| Crystal | Symmetry | Method | Density-of-states mass of the electrons in HSE06 [mₑ] | Complexity factor of the electrons in HSE06 | Electron mass in HSE06, in the lightest direction [mₑ] | Electron mass in HSE06, in the heaviest direction [mₑ] | Least vertical distance from the electrons' band to the next, near its edge, in HSE06 [eV] | Assured complexity factor of the electrons in HSE06 |
|---|---|---|---|---|---|---|---|---|
| BiSbTe2S | R3m | HSE06 | 0.44 | 3.6 | 0.14 | 0.75 | 0.71 | 3.6 |